Computed values

## Ga7P3As2Sb2 (No. 160)
HSE06 results
conventional cell volume (hexagonal axes, 42 atoms): 983.9 Å³